Compound  Space group  Method  Result
ScTc2Al  Fm-3m  r2SCAN  unit-cell volume (16 atoms) 248.5 Å³; volume per atom 15.53 Å³
Ge<sub>4</sub>TeSe<sub>3</sub>  Pmn2<sub>1</sub>  r2SCAN+rVV10  cell volume 387.2 Å³; number of formula units Z 2
sodium tantalum niobium oxide Na<sub>2</sub>TaNbO<sub>6</sub>  P4/mmm  SevenNet-0 (machine-learned potential)  unit cell volume 127.6 Å³; number of formula units Z 1; volume per atom 12.76 Å³
hafnium platinum silicide HfPtSi<sub>2</sub>  Pmn2<sub>1</sub>  PBEsol  volume of the unit cell (Z = 2) 121.8 Å³
intermetallic AgNi<sub>3</sub>In  P-1  PBEsol  cell volume V 136.4 Å³; number of atoms in the cell 10
cesium rubidium potassium sulfide CsRb<sub>2</sub>KS<sub>4</sub>  Pmm2  r2SCAN+rVV10  conventional cell volume 293.7 Å³; number of formula units Z 1
RuB (ruthenium monoboride)  P6<sub>3</sub>/mmc  r2SCAN  unit cell volume 40.54 Å³; number of atoms in the cell 4
sodium thallium sulfide NaTlS<sub>2</sub>  P-6m2  TPSSh  cell volume V (4 atoms) 111.0 Å³
CdO (cadmium monoxide)  F-43m  r2SCAN  volume of the unit cell 132.2 Å³; number of formula units Z 4
SrNb<sub>2</sub>O<sub>6</sub> (strontium metaniobate)  C2/c  r2SCAN+rVV10  volume of the conventional unit cell 458.6 Å³; number of formula units Z 4
Y2O2(SO4)  C2/c  r2SCAN+rVV10  cell volume (36 atoms) 419.0 Å³
indium gallium arsenide InGa<sub>2</sub>As<sub>3</sub>  I-4m2  RPBE  unit cell volume 323.0 Å³; number of formula units Z 2
CdHg5S4Te2  P3m1  WC  cell volume V 342.0 Å³; number of formula units Z 1; volume per atom 28.50 Å³
SrSiP<sub>2</sub>  I-42d  HSE06  volume of the conventional unit cell 365.9 Å³; number of formula units Z 4; volume per atom 22.87 Å³
Co5Mo7N12  R-3  r2SCAN  unit-cell volume (hexagonal axes, 72 atoms) 694.8 Å³
strontium gold hydride SrAuH<sub>3</sub>  R3m  PBEsol  cell volume (hexagonal axes) 202.5 Å³; number of atoms in the cell 15
L12 Pt<sub>3</sub>In  Pm-3m  r2SCAN  cell volume 64.67 Å³; number of atoms in the cell 4
intermetallic TiMo<sub>2</sub>Ru  Immm  r2SCAN+rVV10  unit cell volume 119.7 Å³; number of atoms in the cell 8
TmPt2  Fd-3m  optB86b-vdW  conventional cell volume (24 atoms) 437.5 Å³
intermetallic Hf<sub>2</sub>MnPd  Fm-3m  r2SCAN  unit-cell volume (Z = 4) 268.6 Å³
Sc2TiO5  Cmcm  r2SCAN  unit cell volume (32 atoms) 399.0 Å³
intermetallic SrEuHg<sub>4</sub>Sn<sub>4</sub>  P4mm  SevenNet-l3i5 (machine-learned potential)  unit cell volume (Z = 1) 292.4 Å³
As<sub>2</sub>TeSe<sub>5</sub>  Cmcm  r2SCAN+D4  conventional cell volume 916.5 Å³; number of formula units Z 4
tin selenide Sn<sub>5</sub>Se<sub>6</sub>  C2/m  optB86b-vdW  volume of the unit cell 605.2 Å³; number of formula units Z 2